DFT results

Formula & Space group & Case & Functional & Density of states within about 0.2 eV of the Fermi energy [states/eV per atom] & E_strain [meV per atom] & avg. in-plane stress (+ = tension) [GPa] \\
\hline
Au2Pb3 & P63/mmc & +0.5% biaxial strain in the (0001) plane & r2SCAN meta-GGA & 0.482 & 0.200 & 0.217 \\